Calculated properties

crystal; space group; system; method; result
monoclinic Ba3TeO6 (barium orthotellurate); P2_1/c; -; DFT (r2SCAN); mean electron mass 0.66 m_e
MgIr4B4; P42/nmc; -; DFT (r2SCAN); resistivity times mean free path along worst axis 21.6 ×10⁻¹⁶ Ω m²
orthorhombic ScTi2N; Cmmm; -; DFT (r2SCAN); "shear modulus 74.4 GPa; Young's modulus 186 GPa; Poisson ratio 0.25; density 4.25 g/cm³; hydrostatic bulk modulus 126 GPa; universal anisotropy index 0.51"
thortveitite-type cobalt pyroarsenate; -; pressure: 10 GPa; HISS; lowest optical phonon at the zone centre (negative if imaginary) -447.0 cm⁻¹